BaSi₃P₂Se₄ (C2, monoclinic), pair: P Se by PET-MAD, in a cluster expansion on structures that the potential relaxed and DFT didn't (remark: or higher) => disordering temperature from a cluster expansion fitted to a machine-learning potential 4000 K, temperature for complete loss of chemical long-range order from an MLIP cluster expansion (CE) 4000 K
magnesium indium nitride Mg₂InN (P6₃/mmc, hexagonal) by r2SCAN => ΔH_f -0.56 eV per atom
RbNa₃HF₃ (Pm3̄m, cubic) by r2SCAN+rVV10 => ρ_calc 2.72 g cm⁻³, decomposition energy ΔE_d (compound minus competing phases) 160 meV per atom, cohesive energy per atom 3.30 eV per atom
ScTiAl₆ intermetallic (Fm3̄m, cubic) by r2SCAN => ΔH_f -0.44 eV per atom